C2H6ClCuSe in P21/c / r²SCAN+rVV10 / dNN(C–H) 1.09 angstrom / dNN(C–Se) 1.95 angstrom / dNN(Cu–Cl) 2.30 angstrom
NaIrSi in P4/nmm / r²SCAN+rVV10 / rigidity modulus 42 GPa / Young's modulus of elasticity 104 GPa
MgGaAlSe4 in I-4, at 300 K / r²SCAN+rVV10 / median mean free path (MFP) of heat-conducting phonons 89 nm / median group velocity of heat-carrying phonons 2.2 km/s / median lifetime of the phonons responsible for heat conduction 35 ps
AgCuSb2S4 in P21/m / HSE06 / calculated Eg 1.66 eV
BaMgPtAg in R3m / r²SCAN / Re εr at 633 nm wavelength -6.6 / imaginary part of the dielectric function at 633 nm 12
trigonal Ag2BaS2 (10-11) covered by rhombohedral RbPrSe2 (10-11), fit 2 / r²SCAN+rVV10 / interface separation energy 0.602 J/m2 / shortest interatomic distance across the interface 3.10 angstrom / interface dipole potential -0.115 eV
AgZn2AlTe4 in I-42m, at 300 K / r²SCAN+rVV10 / κL along a 4.7 W m-1 K-1 / lattice thermal conductivity along the b axis 4.7 W m-1 K-1 / lattice part of the thermal conductivity along c 4.0 W m-1 K-1
barium hexafluorophosphate in P-4m2, (001) surface / r²SCAN+rVV10 / surface ionization energy 10.76 eV
tetragonal FePt (001) covered by cubic NbO (100) / r²SCAN+rVV10 / interface separation energy 4.26 J/m2 / shortest interatomic distance across the interface 2.06 angstrom / contact potential difference Φ(NbO) − Φ(FePt) -1.09 eV
Zn2SnGeSb4 in I-4 / r²SCAN / lattice thermal conductivity along the most conductive direction at room temperature (BTE, r2SCAN) 12.86 W m-1 K-1
Cu2HgGeSe2Te2 in Fmm2 / r²SCAN / lattice parameter a 8.478 angstrom / cell length b 8.514 angstrom / unit cell dimension c 11.49 angstrom / ρ 6.514 g/cm3 / ⟨dNN⟩ 2.505 angstrom / minimum first-shell coordination distance d_min of Te 2.554 angstrom
ZrCl3Br in Pmn21, on the lattice of SnCl3Br / HSE06+D3(BJ) / softest optical mode frequency at q = 0 (negative if unstable) 36.87 1/cm
TiNb in P4/mmm, (110) surface, 12.1 Å film / PBEsol / E_surf 2.15 J/m2
BaPd3Sb2 in C2/m / r²SCAN / calculated Eg 0.00 eV
NbWGaC in Pm / PET-MAD-S 1.6 (machine-learned potential) / G_Hill 101.8 GPa / Young's modulus (Voigt–Reuss–Hill average) 260.5 GPa / polycrystalline Poisson's ratio ν (Hill average) 0.279 / polycrystalline longitudinal sound velocity 5.532 km/s / polycrystalline shear wave velocity 3.063 km/s / θD^el 424.5 K
LiB6C in Amm2, at 600 K / r²SCAN / κL along a 23 W m-1 K-1 / lattice thermal conductivity along the b axis 16 W m-1 K-1 / lattice part of the thermal conductivity along c 25 W m-1 K-1
CdSn2Se3 in I4/mmm / SCAN / near-Fermi-level density of states (DOS, window half-width ≈ 0.2 eV) 0.060 states/eV per atom
Rb8Li8Mg7MoO16 in P1 / r²SCAN / ρ 3.55 g/cm3 / decomposition energy (negative if stable) 145 meV per atom / cohesive energy 4.03 eV/atom
Ga2TeS2 in I4_1md, vacant Ga site / r²SCAN+rVV10 with HSE06 band edges / emission bandwidth at room temperature for hole capture by a center of charge -2 0.54 eV
MgB2C2 in Pnnm / PBEsol / calculated Eg^dir 1.700 eV
K3Na2AgTe3 in Amm2 / PBE0-1/3+SOC / calculated Eg 2.87 eV
CuZn2AlS4 in I-42m, Cu-on-Zn antisite defect / DD-RSH-CAM / (+1/0) donor level above the valence band 0.87 eV / donor ionization energy (+1/0) 3.07 eV / acceptor ionization energy (0/-1) 1.90 eV / (0/-1) acceptor level below the conduction band 2.04 eV
SrCdS2O8 in R-3 / SevenNet-0 (machine-learned potential) / G_Hill 23.35 GPa / Young's modulus (Voigt–Reuss–Hill average) 61.32 GPa / elastic constant C11 93.51 GPa / elastic constant C12 48.37 GPa / elastic constant C13 38.26 GPa / elastic constant C33 66.33 GPa
ScSbTe3 in Pnma, H in an interstitial position / r²SCAN+rVV10 with HSE06 band edges / ZPL position for hole capture by a center of charge 0 0.91 eV / reorganization energy for hole capture by the q = 0 defect 0.61 eV